Computed values

Within r²SCAN, Eu₂MgMoO₆ (C2/m) is found to have a nearest neighbours (Mo–O) of 1.94 Å, a nearest neighbours (Mg–O) of 2.04 Å and a nearest neighbours (Eu–O) of 2.41 Å.
Ba₃Ir (P6₃/mcm) was studied in r²SCAN+rVV10, where its nearest neighbours (Ba–Ir) equals 3.02 Å.
Within r²SCAN, Ag₆F₁₂La (R3̄) is found to have a nearest neighbours (Ag–F) of 2.19 Å and a nearest neighbours (La–F) of 2.32 Å.
Ba₃N₂O₅Pa₂ (I4/mmm) was studied in r²SCAN, where its nearest neighbours (Pa–N) equals 2.06 Å, its nearest neighbours (Pa–O) equals 2.23 Å, its nearest neighbours (Ba–N) equals 2.64 Å and its nearest neighbours (Ba–O) equals 3.01 Å.
CaEu2UO6 (P21/c) was studied in r²SCAN, where its nearest neighbours (U–O) equals 2.12 Å, its nearest neighbours (Ca–O) equals 2.31 Å and its nearest neighbours (Eu–O) equals 2.37 Å.
AgCuMgY (F4̄3m) was studied in r²SCAN, where its nearest neighbours (Mg–Cu) equals 2.95 Å and its nearest neighbours (Y–Ag) equals 2.95 Å.
Within r²SCAN+rVV10, Rb4CePm3S8 (R-3m) is found to have a nearest neighbours (Pm–S) of 2.84 Å, a nearest neighbours (Ce–S) of 2.87 Å and a nearest neighbours (Rb–S) of 3.32 Å.
Na5H7Se4O18 (P-1) was studied in r²SCAN, where its nearest neighbours (H–O) equals 0.97 Å, its nearest neighbours (Se–O) equals 1.61 Å and its nearest neighbours (Na–O) equals 2.27 Å.
BeCu₂SiTe₄ (I4̄2m) was studied in r²SCAN+rVV10, where its nearest neighbours (Be–Te) equals 2.48 Å, its nearest neighbours (Cu–Te) equals 2.53 Å and its nearest neighbours (Si–Te) equals 2.56 Å.
Within r²SCAN, Au₃Ca₃Zn₈ (Immm) is found to have a nearest neighbours (Zn–Zn) of 2.60 Å, a nearest neighbours (Au–Zn) of 2.62 Å and a nearest neighbours (Ca–Zn) of 3.04 Å.
Within r²SCAN, La4O3Br4 (Pmm2) is found to have a nearest neighbours (La–O) of 2.38 Å and a nearest neighbours (La–Br) of 3.24 Å.
Within r²SCAN+rVV10, Cs₆CmS₄ (P6₃mc) is found to have a nearest neighbours (Cm–S) of 2.64 Å and a nearest neighbours (Cs–S) of 3.49 Å.
Cu₉LaSc₂ (P6₃/mmc) was studied in r²SCAN, where its nearest neighbours (Cu–Cu) equals 2.47 Å, its nearest neighbours (Sc–Cu) equals 2.87 Å and its nearest neighbours (La–Cu) equals 2.93 Å.
K2TlSbCl6 (R3) was studied in r²SCAN+rVV10, where its nearest neighbours (Sb–Cl) equals 2.60 Å, its nearest neighbours (K–Cl) equals 3.09 Å and its nearest neighbours (Tl–Cl) equals 3.11 Å.
YCo3Ga2 (P6/mmm) was studied in r²SCAN, where its nearest neighbours (Co–Co) equals 2.40 Å, its nearest neighbours (Co–Ga) equals 2.46 Å and its nearest neighbours (Y–Co) equals 2.82 Å.
Within r²SCAN, Cu₂RhSSe₂ (C2/m) is found to have a nearest neighbours (Cu–S) of 2.28 Å, a nearest neighbours (Cu–Se) of 2.35 Å and a nearest neighbours (Rh–S) of 2.37 Å.
Within r²SCAN, GaPd₂Te (P2₁/c) is found to have a nearest neighbours (Pd–Ga) of 2.53 Å and a nearest neighbours (Pd–Te) of 2.66 Å.
Co₄Ni₅ (I4/m) was studied in r²SCAN, where its nearest neighbours (Co–Co) equals 2.40 Å and its nearest neighbours (Ni–Ni) equals 2.42 Å.
Within r²SCAN, Mo₃Nb₆Ti (P2₁/m) is found to have a nearest neighbours (Nb–Mo) of 2.74 Å, a nearest neighbours (Nb–Nb) of 2.80 Å and a nearest neighbours (Ti–Nb) of 2.83 Å.
Within r²SCAN+rVV10, K2ZnGeS4 (I-4) is found to have a nearest neighbours (Ge–S) of 2.23 Å, a nearest neighbours (Zn–S) of 2.33 Å and a nearest neighbours (K–S) of 3.05 Å.
Within r²SCAN, F₈K₂Zn₃ (C2/m) is found to have a nearest neighbours (Zn–F) of 2.00 Å and a nearest neighbours (K–F) of 2.56 Å.
AsBiHfTi (P6̄m2) was studied in r²SCAN, where its nearest neighbours (Ti–As) equals 2.56 Å, its nearest neighbours (Hf–As) equals 2.65 Å, its nearest neighbours (Ti–Bi) equals 2.92 Å and its nearest neighbours (Hf–Bi) equals 2.99 Å.
Au₃Cu₆Pt (P2₁/m) was studied in r²SCAN, where its nearest neighbours (Cu–Cu) equals 2.57 Å, its nearest neighbours (Cu–Au) equals 2.58 Å and its nearest neighbours (Pt–Cu) equals 2.58 Å.
Ca3TaO6 (R-3) was studied in r²SCAN, where its nearest neighbours (Ta–O) equals 1.99 Å and its nearest neighbours (Ca–O) equals 2.30 Å.